Simulation summary

- Na2Te2O7 [Imma]: DFT-r2SCAN volume per atom 12.4 Å³/atom
- strontium telluride (SrTe) [P63/mmc]: DFT-r2SCAN volume per atom 38.2 Å³/atom